Calculated properties

We ran optB86b-vdW on LiBaB9O15 [R-3c] and found that its unit cell volume (hexagonal axes) is 1797 Å³, its number of formula units Z is 6 and its volume per atom is 11.52 Å³.

We ran r²SCAN+U on Co3K4F12 [P4/mmm, #123] and found that its unit cell volume (19 atoms) is 265.6 Å³.

We ran DFT (r2SCAN) on LiH2PO3 [Pna21] and found that its conventional cell volume (Z = 4) is 287.0 Å³.

When α-Ti [P63/mmc] is calculated with GFN1-xTB (tight binding), the cell volume is 36.52 Å³ and the number of atoms in the cell is 2.

When Ru4CrV3 [Im-3m, #229] is calculated with SevenNet-l3i5 (machine-learned potential), the unit cell volume (16 atoms) is 217.4 Å³.

When Sr3SSe2 [P-3m1, #164] is calculated with PET-OMAD-S (machine-learned potential), the volume of the unit cell is 172.0 Å³, the number of atoms in the cell is 6 and the volume per atom is 28.66 Å³.

We ran DFT (r2SCAN) on NbTi3C4 [Cmmm, #65] and found that its cell volume (Z = 2) is 166.9 Å³ and its volume per atom is 10.43 Å³.

We ran DFT (PBE) on zinc-blende aluminum phosphide and found that its unit cell volume (Z = 4) is 167.1 Å³ and its volume per atom is 20.88 Å³.